DFT results

Task: estimate the phonons alone in r²SCAN, at 300 K result for Sr4Cd3Si5 [P-6m2].
Answer: electron λ_mfp (300 K, r2SCAN, any SOC correction applied) 10.5 nm and electron-phonon resistivity ρe-ph at T = 300 K 51.06 μΩ-cm

Task: estimate the the Boltzmann equation for a metal (on r²SCAN's electron-phonon coupling, with PBEsol's spin-orbit correction) result for Hf2ZrC2 [R-3m].
Answer: electron λ_mfp (300 K, r2SCAN, any SOC correction applied) 7.3 nm, phonon-limited electrical resistivity at 300 K (r2SCAN, including any spin-orbit correction) 27.62 μΩ-cm, r2SCAN resistivity of a square wire of width 8 nm at 300 K, including any spin-orbit correction 41.7 μΩ-cm, Drude relaxation time at 300 K (r2SCAN, with any spin-orbit correction) 14.1 fs, ρ_max/ρ_min over crystal directions 1.47 and ρph(300 K) along the most conductive axis 24.69 μΩ-cm

Q: What does the Boltzmann equation for a metal (on r²SCAN's electron-phonon coupling, with PBEsol's spin-orbit correction) give for ScMg3Au2 [Pmc21]?
A: The electron λ_mfp (300 K, r2SCAN, any SOC correction applied) is 5.2 nm, the phonon-limited electrical resistivity at 300 K (r2SCAN, including any spin-orbit correction) is 38.32 μΩ-cm, the r2SCAN resistivity of a square wire of width 8 nm at 300 K, including any spin-orbit correction is 35.7 μΩ-cm, the Drude relaxation time at 300 K (r2SCAN, with any spin-orbit correction) is 10.2 fs, the ρ_max/ρ_min over crystal directions is 2.38 and the ρph(300 K) along the most conductive axis is 26.01 μΩ-cm.